Calculated properties

| crystal | symmetry | theory | result |
|---|---|---|---|
| PtNiCuAl2 | Cm, no. 8 | r²SCAN+rVV10 | unit cell volume (Z = 2) 142.5 Å³; volume per atom 14.25 Å³ |
| NiCl2 | Pnnm, no. 58 | r²SCAN+U+rVV10 | unit cell volume 113.6 Å³; number of formula units Z 2 |
| TaVN2 | P4/mmm, no. 123 | DFT (PBE) | unit cell volume (Z = 1) 39.17 Å³ |
| Ag2HgPbSe2Te2 | Fmm2, no. 42 | DFT (LDA) | unit cell volume 958.8 Å³; number of formula units Z 4 |